Calculated properties

[r2SCAN+rVV10 shifted to the HSE06 gap] triclinic PdCuAg2Cl6 [P1]: computed energy difference ΔE (absorption onset minus band gap) = 0.01 eV, direct-transition absorption onset at α = 10 × 10⁴ cm⁻¹ = 1.89 eV, α at 589 nm (direct transitions only) = 6.9 per μm, theoretical maximum power conversion efficiency of a 0.5 μm thick solar cell from direct absorption = 26.4 %
[r2SCAN] tetragonal CuMnScSi2 [I-4m2]: Sc local moment = 0.09 Bohr magnetons, Mn local moment = 3.07 Bohr magnetons, Cu local moment = 0.04 Bohr magnetons, Si local moment = -0.05 Bohr magnetons
[r2SCAN] Ru2Pt [R-3m]: ρ_calc = 15.59 g cm⁻³, formation energy ΔEcp relative to the most competing phases = 26 meV/atom, E_coh = 6.09 eV per atom, density of states at the Fermi level = 1.15 per eV per atom
[r2SCAN] Sc2CuGa2 [C2/m]: optical absorption per unit volume of a small spherical particle in water between 400 and 700 nm = 21 μm²/μm³, optical absorption per unit volume of a small spherical particle in water between 700 and 1350 nm = 6.0 μm²/μm³
[r2SCAN+rVV10] monoclinic UPaCs2Se4 [P2/m]: formation energy per atom = -1.59 eV per atom
[r2SCAN+rVV10] C2/m Ni3Sn4(100) on P63/mmc Cd(0001): minimum atom–atom distance between film and substrate = 2.57 Å
[PBEsol] hexagonal Zr2GeN [P6_3/mmc], (10-10) slab: work function Φ = 3.42 eV
[PET-MAD-S 1.6 (machine-learned potential)] Ti5WZn2 [I4/mmm]: B0 = 122 GPa